Computed values

formula & symmetry & case & experiment & functional & remark & result \\
\hline
Cs2TiNb6O18 & P-3m1 & - & density = 4.78 g/cm³ (powder) & r2SCAN meta-GGA & - & E_hull 0.0 meV atom⁻¹; cohesive energy (E_coh) 6.48 eV atom⁻¹; ρ_calc 4.73 g/cm³ \\
AgIn2AsS2 & I-4m2 & - & - & HSE06 hybrid DFT & - & calculated minimum direct energy gap 0.802 eV \\
VAl2 & Cmmm & - & - & PET-OMat-S (machine-learned potential) & - & GH 69.68 GPa; isotropic Young's modulus in the Voigt–Reuss–Hill (VRH) scheme 175.3 GPa; Poisson's ratio νH in the Hill approximation 0.258; polycrystalline longitudinal sound velocity 7.327 km s⁻¹; polycrystalline transverse sound velocity 4.187 km s⁻¹; θD from elastic constants 566.6 K \\
CaB4S7 & Pmn21 & F on S's site, site 4b at 0.12 0.33 0.47 & - & HSE06 hybrid DFT & - & donor level (0/+) above Ev 2.85 eV; donor level (0/+) below Ec 0.92 eV; acceptor level (−/0) above Ev 2.97 eV; acceptor level (−/0) below Ec 0.81 eV \\
TlSbCl6 & C2/c & - & - & r²SCAN+rVV10 & - & E_hull 0.0 meV atom⁻¹; cohesive energy (E_coh) 2.69 eV atom⁻¹; ρ_calc 4.22 g/cm³; formation energy with SOC -1.037 eV atom⁻¹ \\
tetragonal NdPdGa6 & #123 & - & - & PBEsol+U+SOC & - & net spin moment 0.4 μB per atom \\
orthorhombic SrCu2ZnGa & #44 & - & - & r2SCAN meta-GGA & - & σ_abs/V for a small spherical nanoparticle in water at λ = 400–700 nm 23 μm²/μm³; σ_abs/V for a small spherical nanoparticle in water at λ = 700–1350 nm 3.7 μm²/μm³ \\
triclinic Ta8MnMo & #2 & under 7.5 GPa pressure & - & DFT (PBEsol) & without LO-TO splitting & highest-frequency Γ mode without LO–TO splitting 245 1/cm \\